Calculated properties

r2SCAN meta-GGA run on NiPt2Zn4 (space group R-3m) finished: energy above the convex hull = 55 meV per atom, cohesive energy E_c = 3.55 eV/atom, density of states at the Fermi level = 0.36 per eV per atom, bare Sommerfeld coefficient = 6.02 mJ/(mol K²), density = 11.5 g/cm^3, formation energy E_f calculated with spin–orbit coupling (SOC) = -0.406 eV/atom